Calculated properties

Mg3IrO6 in No. 148 by r²SCAN => energy above hull 27 meV/atom, cohesive energy 5.00 eV/atom, density 5.54 g/cm³, formation energy with spin-orbit coupling -2.076 eV/atom
Mg2In in P-62m by r²SCAN => rms displacement along one axis at 298 K (Mg) 0.126 Å, rms displacement along one axis at 298 K (In) 0.121 Å
SrMg2As2 in P-3m1 by HSE06 => electronic permittivity 7.49, refractive index 2.74, birefringence 0.021, reflectance below the gap 0.216, electronic polarisability 20.2 Å³ per formula unit
WV3S6Te2 in No. 156 by HSE12s => calculated band gap 0.00 eV